compound, symmetry, case, functional, remark, result
CdSe(110) [F-43m]/ScTaO4(110) [P2/c] heterojunction, -, -, r²SCAN+rVV10 with HSE06 band edges, -, hole barrier from the film into the substrate 2.38 eV; electron barrier from the substrate into the film -2.02 eV
V12AuSi3, "Pmmm, orthorhombic", -, r²SCAN, -, density of states at the Fermi energy 1.15 per eV per atom
LaAg3Zn, "I4mm, tetragonal", -, r²SCAN, -, average volume per atom 21.6 Å3/atom
Ba2AuIn3, Cm, at 8 GPa, HSE, -, average volume per atom 26.6 Å3/atom
Sr3BiN, Pm-3m, "(210) surface, ending in half a plane of SrBi over Sr2N", r²SCAN+rVV10, -, specific surface energy 0.97 J m⁻²
tetragonal strontium carbide, "I4/mmm, tetragonal", -, r²SCAN, -, calculated band-gap energy 2.01 eV
La2CoNi, "P21/m, monoclinic", -, r²SCAN, -, density of states at the Fermi energy 0.75 per eV per atom
ordered Cd0.8Zn0.2Se, "R3m, rhombohedral", "hydrogen interstitial (H_i), growth conditions most conducive to defect formation", r²SCAN+rVV10 with HSE06 band edges, -, "E_f(q = +1, E_F = E_VBM) 0.75 eV; E_f(q = -1, E_F = E_VBM) 3.27 eV"
lanthanum yttrium oxide, "R-3, rhombohedral", -, "r²SCAN+U, at the ground state's structure", -, estimated E_C − E_5d(Ce³⁺) 0.45 eV
Ca4PNSe, "Cmcm, orthorhombic", p-type transport, HSE06 with spin–orbit coupling, -, (S²σ/τ)_max at T = 600 K subject to abs(S) ≥ 100 μV/K 20 ×10¹⁰ W/(m K² s)
Ni3Zn, "Pm-3m, cubic", same cell size and shape as Ni3Al, HSE, -, minimum optical phonon frequency ω_min at the Γ point (imaginary modes negative) 188.4 cm⁻¹
perovskite bismuth indate, "Pna21, orthorhombic", "chlorine at the oxygen position (Cl_O), 4a position with (x, y, z) = (0.17, 0.16, 0.23)", r²SCAN with HSE06 band edges, -, emission FWHM at 300 K for hole capture in charge state 0 0.66 eV
Ca3Pt2, "R-3, rhombohedral", -, r²SCAN, -, bare intraband plasma frequency ħω_p 2.52 eV; lowest of the three principal unscreened plasma energies 2.30 eV; lowest volume plasmon energy E_p 10.34 eV; −ε′/ε″ (633 nm) 0.25; solar absorptivity of the opaque material 47 %; luminous transmittance T_lum for a 10 nm thin film 40 %
C8H10N4OS2, "P21, monoclinic", -, r²SCAN+rVV10 shifted to the HSE06 gap, -, refractive index in the long-wavelength limit 1.85; ε_∞ 3.43; n(589 nm) 1.92; long-wavelength refractive-index anisotropy 0.295; birefringence at 589 nm 0.357; direct absorption edge (α = 1 μm⁻¹) 2.86 eV
Ba3Ir(CN)3, P63/m, "N vacancy, in the growth that favours it most", r²SCAN with HSE06 band edges, -, "E_f(q = -1, E_F = E_VBM) 2.29 eV"
Tl2U3O8(IO3)4, "P-1, triclinic", -, r²SCAN, -, effective hole mass at 5 degrees from the direction perpendicular to the a–c plane 2.9 m0; effective hole mass along a direction 20° from the a axis 21 m0
Rb2PbZr3O8, "R3m, rhombohedral", -, r²SCAN, -, energy above the ground-state hull 61 meV atom⁻¹; E_coh 6.03 eV per atom; mass per unit volume 5.18 g cm⁻³; spin-orbit-corrected formation energy per atom -2.867 eV per atom
Li3PrSb2, "P-3m1, trigonal", conduction-band electrons, HSE, -, Seebeck coefficient at 300 K and a carrier concentration of 1e+18 cm⁻³ -79 uV/K; Seebeck coefficient at 300 K and a carrier concentration of 1e+19 cm⁻³ -229 uV/K; Seebeck coefficient at 300 K and a carrier concentration of 1e+20 cm⁻³ -100 uV/K; Seebeck coefficient at 300 K and a carrier concentration of 1e+21 cm⁻³ -35 uV/K
ordered ZnS0.25Se0.75, "Pmn21, orthorhombic", -, CAM-B3LYP, -, calculated band-gap energy 5.22 eV
quartz (silica), "P3221, trigonal", gallium–carbon complex (Ga_Si–C_O), HSE, C_O–Ga_Si(+1) has rearranged away from the named sites; C_O–Ga_Si can rearrange into a lower defect, metastable trap level E_t − E_v (2+/+) 1.04 eV; metastable trap depth E_c − E_t (2+/+) 6.74 eV
Zn2Sn2As3N, "C2, monoclinic", aluminum at the tin position (Al_Sn), HSE, -, trap level E_t − E_v (0/−) 0.01 eV; trap depth E_c − E_t (0/−) 0.27 eV
Co2RhPd, "P4/mmm, tetragonal", -, r²SCAN with spin–orbit coupling, -, orbital moment of Co for c-axis magnetisation 0.084 μB; orbital moment of Co for a-axis magnetisation 0.082 μB
ordered Sn0.25Ge0.75S0.5Se0.5, "R3m, rhombohedral", -0.5% biaxial strain parallel to (0001), HSE, doubtful: it relaxed to a cell whose proportions differ from the given one's by over 8%, average volume per atom 23.4 Å3/atom
RuAsO4, I41md, -, r²SCAN, -, reflectivity at 450 nm 22 %; reflectivity at 550 nm 24 %; reflectivity at 633 nm 27 %; reflectivity at 650 nm 27 %
ScPaVO6, C2, -, r²SCAN, -, average volume per atom 12.2 Å3/atom
CaIr2Al10, "Cmcm, orthorhombic", -, r²SCAN, -, density of states at the Fermi level with spin-orbit coupling 0.15 per eV per atom; E_coh (SOC) 4.48 eV per atom
barium metavanadate, "C222, orthorhombic", -, r²SCAN, has imaginary modes; without LO-TO splitting, highest Γ-point phonon frequency 1001 cm⁻¹
NbS3-I, P-1, -, r²SCAN+rVV10, -, intralayer electron effective mass 0.43 m0; electron effective mass for density of states calculations 1.2 m0; effective density of states in the conduction band at 300 K 3.4e+19 per cm³; energy distance from the lowest conduction band to the next 0.03 eV; effective mass of holes 2.1 m0; hole mass m_h along the layers 2.5 m0
AgGaSSe, "I212121, orthorhombic", -, SevenNet-0 (machine-learned potential), -, average volume per atom 23.9 Å3/atom
ordered PbGe0.75Sn0.25, "Cmm2, orthorhombic", +3% biaxial strain parallel to (100), r²SCAN, -, length of lattice vector a 8.359 Å; lattice parameter b 9.462 Å; unit-cell edge length c 6.914 Å; mass per unit volume 7.078 g cm⁻³; mean nearest-neighbour distance 2.678 Å; shortest Sn–X distance (X in the first shell) 2.671 Å
Ag4Zn3Ga4, "Pmmm, orthorhombic", -, r²SCAN, -, "ε″ (interband, 3 eV) 8.7; ε″ (interband, 5 eV) 3.2"
LaAs2P, "Pm, monoclinic", -, r²SCAN, -, average atomic basin volume of lanthanum from Bader analysis 21.3 Å^3; average atomic basin volume of arsenic from Bader analysis 24.0 Å^3; average atomic basin volume of phosphorus from Bader analysis 26.0 Å^3